Computed values

Task: estimate the DFT-r2SCAN result for Hf3TiIn (Imm2, no. 44) (+2% axial strain in the [100] direction).
Answer: lowest q = 0 optical phonon frequency ν_opt (minus sign if imaginary) 53.01 cm^-1

Task: estimate the DFT-PBEsol result for Na2GeMoN4 (I-4, no. 82) (-1.6% axial strain in the [001] direction).
Answer: lowest q = 0 optical phonon frequency ν_opt (minus sign if imaginary) 123.8 cm^-1, average electronic part of the relative permittivity 5.671, mean long-wavelength refractive index 2.381 and birefringence Δn (ne − no) 0.003

Task: estimate the SOGGA result for InGa4AlSb6 (P3m1, no. 156) (-3% axial strain in the [11-20] direction).
Answer: lowest q = 0 optical phonon frequency ν_opt (minus sign if imaginary) 24.40 cm^-1

Task: estimate the r²SCAN+D3(BJ) result for Hf2GeS4Se2 (Cm, no. 8) (-1.5% axial strain in the [010] direction).
Answer: lowest q = 0 optical phonon frequency ν_opt (minus sign if imaginary) 57.55 cm^-1